Computed values

1. GaInPd$_{2}$Sr in P4/nmm: DFT-r2SCAN cell volume 214.5 Å³, number of formula units Z 2
2. PdPtH6 in R-3: DFT-r2SCAN cell volume (hexagonal axes, 24 atoms) 204.8 Å³
3. MoNbS$_{8}$TaZr in Cm: rev-vdW-DF2 cell volume (24 atoms) 471.4 Å³
4. PbSn$_{2}$Te$_{3}$ in Immm: SevenNet-0 (machine-learned potential) cell volume 405.5 Å³, number of atoms in the cell 12